WC gives trigonal Li₂MoF₆ (space group #149) (remark: another spin order may be lower) a magnetic moment of 2.00 μB per formula unit.

r²SCAN gives rhombohedral AuSiP (space group #160) a magnetic moment of 0.00 μB per formula unit.

HSE predicts that CrMo2Ru6Si3 (space group Immm) (remark: doubtful: the cell isn't fully relaxed; another spin order may be lower) has a magnetic moment of 6.00 μB per formula unit.

r²SCAN gives TlInS2 (space group R-3m) a magnetic moment of 0.00 μB per formula unit.

WC predicts that tetragonal ScMn₂Si₂ (space group #139) (remark: other calculations of this phase find no net moment) has a magnetic moment of 3.34 μB per formula unit.

r²SCAN gives LaV3O9 (space group P21/m) a magnetic moment of 0.00 μB per formula unit.

r²SCAN gives Ag8Ru8O27 (space group P1) a magnetic moment of 1.16 μB per formula unit.

PBE+U predicts that orthorhombic PbFeNb₂O₇ (space group #36) (remark: another spin order may be lower) has a magnetic moment of 4.00 μB per formula unit.

r²SCAN gives orthorhombic TaSbO₄ (space group #33) a magnetic moment of 0.00 μB per formula unit.

rev-vdW-DF2 gives Fe7Ge4 (space group P-6m2) a magnetic moment of 12.56 μB per formula unit.

r2SCAN+rVV10 gives orthorhombic Ag₃SnGe₃SiP₆ (space group #23) a magnetic moment of 0.00 μB per formula unit.

GGA-PBE gives monoclinic ScRe₂O₆ (space group #14) a magnetic moment of 0.00 μB per formula unit.